Simulation summary

Compound	Symmetry	Theory	Result
InAlSiO₄	Pna2₁, No. 33	r²SCAN	magnetic moment per formula unit 0.00 μB
WB2S4	P-6m2	HSE06+D3	total spin moment 0.00 μB per formula unit